{"formula": "Y5Ge4", "sg": "Cmce", "case": "Y 3d core level, reference: yttrium, in space group 194", "xc": "r2SCAN", "XPS binding energy referenced to E_F [eV]": 155.95, "shift in binding energy [eV]": 0.15, "initial-state contribution to the binding energy shift [eV]": -0.10, "final-state contribution to the core-level shift [eV]": 0.24}
{"formula": "SrRhGe3", "sg": "I4mm", "case": "Rh 3d5/2 core level", "xc": "HSE06", "XPS binding energy referenced to E_F [eV]": 305.15}
{"formula": "Zr₈C₃N₂", "sg": "C2/m", "case": "N(1s) photoemission peak", "xc": "HSE06", "XPS binding energy referenced to E_F [eV]": 396.73}
{"formula": "BaAlGeF", "sg": "P4/nmm", "case": "Ge 3d core level, reference: germanium, in space group 227", "xc": "r2SCAN", "XPS binding energy referenced to E_F [eV]": 28.17, "shift in binding energy [eV]": -1.19, "initial-state contribution to the binding energy shift [eV]": -1.06, "final-state contribution to the core-level shift [eV]": -0.12}
{"formula": "intermetallic MoRu₃", "sg": "P6₃/mmc", "case": "Mo(3d) photoemission peak, reference: molybdenum, in space group 229", "xc": "r2SCAN", "XPS binding energy referenced to E_F [eV]": 227.57, "shift in binding energy [eV]": -0.33, "initial-state contribution to the binding energy shift [eV]": -0.21, "final-state contribution to the core-level shift [eV]": -0.12}
{"formula": "Ti₅Ge₃ (titanium germanide)", "sg": "P6₃/mcm", "case": "Ge(3d) photoemission peak, reference: germanium, in space group 227", "xc": "r2SCAN", "XPS binding energy referenced to E_F [eV]": 28.24, "shift in binding energy [eV]": -1.12, "initial-state contribution to the binding energy shift [eV]": -0.89, "final-state contribution to the core-level shift [eV]": -0.23}
{"formula": "rock-salt GeSe", "sg": "Fm3̄m", "case": "Ge(3d) photoemission peak, reference: germanium, in space group 227", "xc": "r2SCAN", "XPS binding energy referenced to E_F [eV]": 30.35, "shift in binding energy [eV]": 0.99, "initial-state contribution to the binding energy shift [eV]": 1.11, "final-state contribution to the core-level shift [eV]": -0.11}
{"formula": "SrNbO3", "sg": "Pnma", "case": "O 1s core level, reference: IrO2, in space group 136", "xc": "r2SCAN", "XPS binding energy referenced to E_F [eV]": 531.09, "shift in binding energy [eV]": 1.09, "initial-state contribution to the binding energy shift [eV]": 0.50, "final-state contribution to the core-level shift [eV]": 0.59}
{"formula": "Ni₂₀Sn₃B₆ (nickel tin boride)", "sg": "Fm3̄m", "case": "Sn(3d) photoemission peak, reference: white tin, in space group 141", "xc": "r2SCAN", "XPS binding energy referenced to E_F [eV]": 485.17, "shift in binding energy [eV]": 0.27, "initial-state contribution to the binding energy shift [eV]": -0.01, "final-state contribution to the core-level shift [eV]": 0.28}
{"formula": "Ti₂InN MAX phase", "case": "N(1s) photoemission peak, reference: TiN, in space group 225", "xc": "r2SCAN", "XPS binding energy referenced to E_F [eV]": 397.61, "shift in binding energy [eV]": 0.44, "initial-state contribution to the binding energy shift [eV]": 0.35, "final-state contribution to the core-level shift [eV]": 0.09}
{"formula": "HfAl4C4", "sg": "P-3m1", "case": "Al 2p core level, reference: aluminium, in space group 225", "xc": "r2SCAN", "XPS binding energy referenced to E_F [eV]": 72.11, "shift in binding energy [eV]": -0.59, "initial-state contribution to the binding energy shift [eV]": -1.55, "final-state contribution to the core-level shift [eV]": 0.96}
{"formula": "triclinic Mn₄Al₁₁", "case": "Al(2p) photoemission peak, reference: aluminium, in space group 225", "xc": "r2SCAN", "XPS binding energy referenced to E_F [eV]": 72.33, "shift in binding energy [eV]": -0.37, "initial-state contribution to the binding energy shift [eV]": -0.61, "final-state contribution to the core-level shift [eV]": 0.24}
{"formula": "WGe2", "sg": "Pnma", "case": "Ge 3d core level, reference: germanium, in space group 227", "xc": "r2SCAN", "XPS binding energy referenced to E_F [eV]": 29.08, "shift in binding energy [eV]": -0.28, "initial-state contribution to the binding energy shift [eV]": -0.13, "final-state contribution to the core-level shift [eV]": -0.16}